Computed values

## zinc blende CSi, +3.6% shear strain between [001] and [110]
PBEsol results
lowest optical phonon at the zone centre (negative if imaginary): 765.9 cm⁻¹

## AuClLi2S (space group Pnma)
r2SCAN results
magnetic moment: 0.00 μB per atom

## HfZrC2 (space group I41/amd)
LDA results
formation energy: -0.99 eV per atom

## I2Pb2Te (space group P-3m1)
vdW-DF3-opt2 results
volume: 39.1 Å³ per atom

## titanium phosphide TiP2 (space group P6/mmm)
PBEsol results
density: 4.321 g/cm³
mean distance to the nearest neighbour: 2.497 Å
lattice constant a: 4.085 Å
lattice constant c: 2.920 Å
mean distance from the P site to its 3 nearest neighbours: 2.358 Å
experimental value: TiP2 (phase not stated): density = 4.272 g/cm³ (X-ray)

## Ti4TcPtB2 (space group I4/mcm)
r2SCAN results
volume: 13.4 Å³ per atom

## thallium gadolinium telluride Tl4GdTe3 (space group I4/mcm)
r2SCAN results
largest atomic moment: 7.16 μB
magnetisation: 0.34 T
size of the spin polarisation at Fermi level: 11 %
lead of parallel spins over the best other order: 4 meV per magnetic atom

## ordered MgI1.25Br0.75 (space group Cm), nanosheet, 2 layers
MACE-MPA-0+D3(BJ) (machine-learned potential) results
cleavage energy: 0.20 J/m²

## ordered Sr0.5Ca0.5Pd2P2 (space group Cmmm)
PET-OMAD-S (machine-learned potential) results
volume: 16.7 Å³ per atom

## rock salt PbSe (space group Fm-3m), -0.8% biaxial strain in the (001) plane
LDA results
remark: without LO-TO splitting
highest zone-center phonon: 54 cm⁻¹
experimental value: unstrained PbSe (Fm-3m): zone-centre TO phonon = 44 cm⁻¹ (300 K)

## Mn2PCl (space group P-6m2)
r²SCAN+rVV10 results
formation energy: -0.77 eV per atom

## intermetallic ZrAl3 (space group Pm-3m), on the lattice of ZrIr3
PBEsol results
lowest optical phonon at the zone centre (negative if imaginary): 251.9 cm⁻¹